We ran r²SCAN on GaAlO$_{3}$ (Pna2$_{1}$) and found that its 2p-projected electron count per O site in the occupied bands is 5.0 and its centroid of the occupied O 2p PDOS (E$_{VBM}$ = 0) is -2.65 eV. We ran r2SCAN+rVV10 on C$_{14}$H$_{12}$Br$_{2}$N$_{2}$Pb (C2/c) and found that its 2p-projected electron count per N site in the occupied bands is 3.6, its centroid of the occupied N 2p PDOS (E$_{VBM}$ = 0) is -4.57 eV, its 1s-projected electron count per H site in the occupied bands is 0.7, its centroid of the occupied H 1s PDOS (E$_{VBM}$ = 0) is -5.65 eV, its 6s-projected electron count per Pb site in the occupied bands is 2.0 and its centroid of the occupied Pb 6s PDOS (E$_{VBM}$ = 0) is -6.05 eV. When Ni$_{7}$AlSb$_{2}$P$_{2}$ (I4/mmm) is calculated with r²SCAN, the 3d-projected electron count per Ni site in the occupied bands is 8.9, the normalized first moment of the occupied Ni 3d projected density of states about E$_{F}$ is -2.21 eV, the 3p-projected electron count per Al site in the occupied bands is 2.5, the normalized first moment of the occupied Al 3p projected density of states about E$_{F}$ is -4.04 eV, the 5s-projected electron count per Sb site in the occupied bands is 1.8 and the normalized first moment of the occupied Sb 5s projected density of states about E$_{F}$ is -9.59 eV. We ran r²SCAN on Mg$_{6}$Cd$_{2}$Ga (P-62m) and found that its 4d-projected electron count per Cd site in the occupied bands is 10, its normalized first moment of the occupied Cd 4d projected density of states about E$_{F}$ is -9.39 eV, its 4s-projected electron count per Ga site in the occupied bands is 1.7, its normalized first moment of the occupied Ga 4s projected density of states about E$_{F}$ is -6.36 eV, its 4p-projected electron count per Ga site in the occupied bands is 3.6 and its normalized first moment of the occupied Ga 4p projected density of states about E$_{F}$ is -2.67 eV. We ran r2SCAN+rVV10 on Cs$_{3}$Y$_{3}$PuSe$_{8}$ (R-3m) and found that its 5p-projected electron count per Cs site in the occupied bands is 6.0, its centroid of the occupied Cs 5p PDOS (E$_{VBM}$ = 0) is -8.34 eV, its 4d-projected electron count per Y site in the occupied bands is 1.7, its 6d-projected electron count per Pu site in the occupied bands is 2.4, its 5f-projected electron count per Pu site in the occupied bands is 5.1 and its centroid of the occupied Pu 5f PDOS (E$_{VBM}$ = 0) is -1.38 eV. When BiCuOTe (bismuth copper oxytelluride) (P4/nmm) is calculated with r²SCAN, the 2p-projected electron count per O site in the occupied bands is 4.8, the centroid of the occupied O 2p PDOS (E$_{VBM}$ = 0) is -4.96 eV, the 5s-projected electron count per Te site in the occupied bands is 1.8, the centroid of the occupied Te 5s PDOS (E$_{VBM}$ = 0) is -11.80 eV, the 5p-projected electron count per Te site in the occupied bands is 4.7 and the centroid of the occupied Te 5p PDOS (E$_{VBM}$ = 0) is -3.29 eV. We ran r2SCAN+U+rVV10 on Co$_{5}$(TeO$_{3}$)$_{4}$Br$_{2}$ (C2/c) and found that its 4p-projected electron count per Br site in the occupied bands is 5.6, its centroid of the occupied Br 4p PDOS (E$_{VBM}$ = 0) is -1.61 eV, its 2p-projected electron count per O site in the occupied bands is 5.1 and its centroid of the occupied O 2p PDOS (E$_{VBM}$ = 0) is -3.47 eV. When Mo2Mn4Zn3C3 (C2/c) is calculated with r²SCAN, the 4d-projected electron count per Mo site in the occupied bands is 5.4, the normalized first moment of the occupied Mo 4d projected density of states about E$_{F}$ is -3.27 eV, the 3d-projected electron count per Mn site in the occupied bands is 5.6, the normalized first moment of the occupied Mn 3d projected density of states about E$_{F}$ is -2.73 eV, the 3d-projected electron count per Zn site in the occupied bands is 10 and the normalized first moment of the occupied Zn 3d projected density of states about E$_{F}$ is -7.32 eV. When Au4In2Si (P21/m) is calculated with r²SCAN, the 3p-projected electron count per Si site in the occupied bands is 2.7 and the normalized first moment of the occupied Si 3p projected density of states about E$_{F}$ is -4.12 eV. When La$_{2}$Ag$_{2}$GeSi (P3m1) is calculated with r²SCAN, the 5d-projected electron count per La site in the occupied bands is 2.0, the normalized first moment of the occupied La 5d projected density of states about E$_{F}$ is -2.64 eV, the 4f-projected electron count per La site in the occupied bands is 0.2, the normalized first moment of the occupied La 4f projected density of states about E$_{F}$ is -1.87 eV, the 4d-projected electron count per Ag site in the occupied bands is 9.7 and the normalized first moment of the occupied Ag 4d projected density of states about E$_{F}$ is -5.55 eV. We ran r²SCAN on MnFe$_{6}$Ge$_{6}$ (P6/mmm) and found that its 3d-projected electron count per Mn site in the occupied bands is 5.6, its normalized first moment of the occupied Mn 3d projected density of states about E$_{F}$ is -3.35 eV, its 3d-projected electron count per Fe site in the occupied bands is 6.8, its normalized first moment of the occupied Fe 3d projected density of states about E$_{F}$ is -2.95 eV, its 4s-projected electron count per Ge site in the occupied bands is 1.5 and its normalized first moment of the occupied Ge 4s projected density of states about E$_{F}$ is -9.39 eV. We ran r2SCAN+U+rVV10 on KAgMnI$_{4}$ (I-4) and found that its 3p-projected electron count per K site in the occupied bands is 6.0, its centroid of the occupied K 3p PDOS (E$_{VBM}$ = 0) is -13.19 eV, its 4d-projected electron count per Ag site in the occupied bands is 9.9, its centroid of the occupied Ag 4d PDOS (E$_{VBM}$ = 0) is -2.55 eV, its 3d-projected electron count per Mn site in the occupied bands is 5.3 and its centroid of the occupied Mn 3d PDOS (E$_{VBM}$ = 0) is -4.07 eV. We ran r²SCAN on Sr$_{2}$PtO$_{3}$ (Immm) and found that its 5d-projected electron count per Pt site in the occupied bands is 8.3, its centroid of the occupied Pt 5d PDOS (E$_{VBM}$ = 0) is -3.02 eV, its 2p-projected electron count per O site in the occupied bands is 5.2 and its centroid of the occupied O 2p PDOS (E$_{VBM}$ = 0) is -3.53 eV. When C$_{30}$H$_{18}$N$_{10}$PtS$_{6}$ (P-1) is calculated with r2SCAN+rVV10, the 5d-projected electron count per Pt site in the occupied bands is 8.4, the centroid of the occupied Pt 5d PDOS (E$_{VBM}$ = 0) is -3.79 eV, the 2p-projected electron count per C site in the occupied bands is 2.6, the centroid of the occupied C 2p PDOS (E$_{VBM}$ = 0) is -4.83 eV, the 2p-projected electron count per N site in the occupied bands is 3.5 and the centroid of the occupied N 2p PDOS (E$_{VBM}$ = 0) is -3.60 eV. We ran r²SCAN on CaNi$_{4}$Si$_{2}$ (I4/mcm) and found that its 3d-projected electron count per Ni site in the occupied bands is 8.9, its normalized first moment of the occupied Ni 3d projected density of states about E$_{F}$ is -2.09 eV, its 3p-projected electron count per Si site in the occupied bands is 3.3 and its normalized first moment of the occupied Si 3p projected density of states about E$_{F}$ is -4.02 eV. We ran r²SCAN on Ti$_{2}$NbBi (P4/mmm) and found that its 6p-projected electron count per Bi site in the occupied bands is 3.6 and its normalized first moment of the occupied Bi 6p projected density of states about E$_{F}$ is -4.13 eV. When Li2AgNbS4 (Pmn21) is calculated with r²SCAN, the 4d-projected electron count per Ag site in the occupied bands is 9.8, the centroid of the occupied Ag 4d PDOS (E$_{VBM}$ = 0) is -2.61 eV, the 4d-projected electron count per Nb site in the occupied bands is 3.8, the 3p-projected electron count per S site in the occupied bands is 4.8 and the centroid of the occupied S 3p PDOS (E$_{VBM}$ = 0) is -2.08 eV. When MgMo$_{6}$Te$_{6}$ (C2/m) is calculated with r2SCAN+rVV10, the 4d-projected electron count per Mo site in the occupied bands is 5.2, the normalized first moment of the occupied Mo 4d projected density of states about E$_{F}$ is -3.01 eV, the 5s-projected electron count per Te site in the occupied bands is 1.8, the normalized first moment of the occupied Te 5s projected density of states about E$_{F}$ is -11.87 eV, the 5p-projected electron count per Te site in the occupied bands is 4.4 and the normalized first moment of the occupied Te 5p projected density of states about E$_{F}$ is -3.45 eV. When C$_{13}$H$_{13}$F$_{3}$O$_{2}$ (P-1) is calculated with r2SCAN+rVV10, the 2p-projected electron count per F site in the occupied bands is 5.1 and the centroid of the occupied F 2p PDOS (E$_{VBM}$ = 0) is -5.91 eV. When Tl$_{3}$PbCl$_{5}$ (P4$_{1}$) is calculated with r2SCAN+rVV10, the 6s-projected electron count per Tl site in the occupied bands is 1.9, the centroid of the occupied Tl 6s PDOS (E$_{VBM}$ = 0) is -3.08 eV, the 6p-projected electron count per Tl site in the occupied bands is 0.8, the 6s-projected electron count per Pb site in the occupied bands is 1.9, the centroid of the occupied Pb 6s PDOS (E$_{VBM}$ = 0) is -6.32 eV and the 6p-projected electron count per Pb site in the occupied bands is 1.2. When YBi$_{2}$IrO$_{8}$ (Cmmm) is calculated with r²SCAN, the 4d-projected electron count per Y site in the occupied bands is 1.1, the normalized first moment of the occupied Y 4d projected density of states about E$_{F}$ is -3.84 eV, the 6s-projected electron count per Bi site in the occupied bands is 1.5, the normalized first moment of the occupied Bi 6s projected density of states about E$_{F}$ is -8.95 eV, the 6p-projected electron count per Bi site in the occupied bands is 1.2 and the normalized first moment of the occupied Bi 6p projected density of states about E$_{F}$ is -4.96 eV. We ran r2SCAN+rVV10 on TlCrP$_{2}$Se$_{7}$ (C2) and found that its 6s-projected electron count per Tl site in the occupied bands is 2.0, its centroid of the occupied Tl 6s PDOS (E$_{VBM}$ = 0) is -4.60 eV, its 6p-projected electron count per Tl site in the occupied bands is 0.8, its 3d-projected electron count per Cr site in the occupied bands is 4.7, its centroid of the occupied Cr 3d PDOS (E$_{VBM}$ = 0) is -1.82 eV and its 3p-projected electron count per P site in the occupied bands is 3.0. When C$_{20}$H$_{14}$ClNO$_{2}$ (P-1) is calculated with r2SCAN+rVV10, the 2p-projected electron count per N site in the occupied bands is 3.5, the centroid of the occupied N 2p PDOS (E$_{VBM}$ = 0) is -4.28 eV, the 3p-projected electron count per Cl site in the occupied bands is 5.1 and the centroid of the occupied Cl 3p PDOS (E$_{VBM}$ = 0) is -3.55 eV. When Ti$_{2}$CuGe$_{2}$ (C2/m) is calculated with r²SCAN, the 3d-projected electron count per Ti site in the occupied bands is 3.0, the normalized first moment of the occupied Ti 3d projected density of states about E$_{F}$ is -1.70 eV, the 3d-projected electron count per Cu site in the occupied bands is 9.7, the normalized first moment of the occupied Cu 3d projected density of states about E$_{F}$ is -4.05 eV, the 4s-projected electron count per Ge site in the occupied bands is 1.4 and the normalized first moment of the occupied Ge 4s projected density of states about E$_{F}$ is -9.52 eV.